Simulation summary

crystal, space group, theory, result
Zn2InF8, "P-1, no. 2", r²SCAN+SOC, magnetic anisotropy constant 0.0057 MJ/m³; magnetic anisotropy energy 0.0024 meV per magnetic atom; spin magnetisation 0.08 T
V2FeNi6, "C2/m, no. 12", r²SCAN+SOC, magnetic anisotropy constant 0.13 MJ/m³; magnetic anisotropy energy 0.026 meV per magnetic atom; magnetic anisotropy field 1.3 T; magnetic hardness parameter 1.66; bound on the energy product 12 kJ/m³; spin magnetisation 0.24 T
BaCr2P2, "I4/mmm, no. 139", r²SCAN+SOC, magnetic anisotropy constant 0.33 MJ/m³; magnetic anisotropy energy 0.10 meV per magnetic atom
Cr4AlB6 MAB phase, -, r²SCAN+SOC, magnetic anisotropy constant 0.28 MJ/m³; magnetic anisotropy energy 0.081 meV per magnetic atom; magnetic anisotropy field 2.0 T; magnetic hardness parameter 1.73; bound on the energy product 23 kJ/m³; spin magnetisation 0.34 T
Mn2FeIr, "I4/mmm, no. 139", r²SCAN+SOC, magnetic anisotropy constant 3.74 MJ/m³; magnetic anisotropy energy 0.41 meV per magnetic atom
CrRuRh4, "C2/m, no. 12", r²SCAN+SOC, magnetic anisotropy constant 0.64 MJ/m³; magnetic anisotropy energy 0.32 meV per magnetic atom; spin magnetisation 0.16 T
Sc2Co3Ru, "R-3m, no. 166", r²SCAN+SOC, magnetic anisotropy constant -1.28 MJ/m³; magnetic anisotropy energy -0.17 meV per magnetic atom; spin magnetisation 0.60 T
Co2Ir, C2/m, r²SCAN+SOC, magnetic anisotropy constant 15.7 MJ/m³; magnetic anisotropy energy 1.8 meV per magnetic atom; magnetic anisotropy field 26 T; magnetic hardness parameter 2.91; bound on the energy product 465 kJ/m³; spin magnetisation 1.53 T
VMn2B4, "Immm, no. 71", r²SCAN+SOC, magnetic anisotropy constant 0.69 MJ/m³; magnetic anisotropy energy 0.12 meV per magnetic atom; magnetic hardness parameter 1.00; bound on the energy product 171 kJ/m³; spin magnetisation 0.93 T